Computed values

Within DD-RSH-CAM, $\mathrm{W_{C}}$ in 4H-silicon carbide (Wyckoff site 2b, x = 1/3, y = 2/3, z = 0.44) (remark: further charges may be stable) is found to have an emission width at 300 K (hole capture at charge 0) of 0.35 eV.
Ta on Si's site in Si2ON2 (space group Cmc21) was studied in r2SCAN with HSE06 band edges, where its emission width at 300 K (hole capture at charge 0) equals 0.76 eV.
Within r2SCAN with HSE06 band edges, $\mathrm{As_{Te}}$ in AgAsTeO$_6$ (space group No. 163) (remark: further charges may be stable) is found to have an emission width at 300 K (electron capture at charge 0) of 0.33 eV.
Within r2SCAN with HSE06 band edges, $\mathrm{V_{O}}$ in 2H delafossite silver aluminate (remark: further charges may be stable) is found to have an emission width at 300 K (electron capture at charge +2) of 0.39 eV.
$\mathrm{Zr_{Sc}}$ in scandium tantalate (space group No. 30) was studied in r2SCAN with HSE06 band edges (remark: further charges may be stable), where its emission width at 300 K (hole capture at charge 0) equals 0.62 eV.
In on Cd's site in Cu2CdSiTeSe3 (space group Cm) was studied in r2SCAN with HSE06 band edges, where its emission width at 300 K (hole capture at charge 0) equals 0.30 eV.
Within r2SCAN with HSE06 band edges, $\mathrm{Ti_{Ta}}$ in trirutile magnesium tantalate (remark: further charges may be stable) is found to have an emission width at 300 K (electron capture at charge 0) of 0.72 eV.
Within r2SCAN with HSE06 band edges, $\mathrm{V_{Pr}}$ in BaPr$_2$Sc$_2$O$_7$ (space group No. 136) (remark: further charges may be stable) is found to have an emission width at 300 K (electron capture at charge -2) of 0.68 eV.
Within r2SCAN with HSE06 band edges, Eu on Pr's site in NaPrO2 (space group I41/amd) is found to have an emission width at 300 K (hole capture at charge -1) of 0.62 eV.
In on Zn's site in alpha-ZnP2O6 (space group C2/c) was studied in r2SCAN with HSE06 band edges (remark: further charges may be stable), where its emission width at 300 K (hole capture at charge -1) equals 0.79 eV.
$\mathrm{W_{Nb}}$ in ordered LiTa$_{0.25}$Nb$_{0.75}$O$_3$ (space group No. 146) (3a site at (0, 0, 0.11)) was studied in HSE06, where its emission width at 300 K (hole capture at charge 0) equals 0.72 eV.
$\mathrm{Ir_{W}}$ in 2H-tungsten diselenide was studied in r2SCAN+rVV10 with HSE06 band edges (remark: further charges may be stable), where its emission width at 300 K (electron capture at charge +1) equals 0.16 eV.
$\mathrm{Al_{i}}$ in tetragonal zirconia was studied in r2SCAN with HSE06 band edges (remark: further charges may be stable), where its emission width at 300 K (hole capture at charge +2) equals 0.68 eV.